First-principles data

When rhombohedral C2Li2ScY (R3m) is calculated with r2SCAN, the Debye mean of the sound speeds is 4.34 km/s, the highest sound speed in any direction is 8.17 km/s, the lowest sound speed in any direction is 3.24 km/s, the acoustic impedance of a polycrystal is 24.3 MRayl and the least lattice thermal conductivity at 300 K by Cahill's model is 1.18 W/(m K).
We ran r2SCAN on monoclinic AsCd2Ge2P3 (C2) and found that its Debye mean of the sound speeds is 3.05 km/s, its highest sound speed in any direction is 5.34 km/s, its lowest sound speed in any direction is 2.15 km/s, its acoustic impedance of a polycrystal is 24.1 MRayl and its least lattice thermal conductivity at 300 K by Cahill's model is 0.67 W/(m K).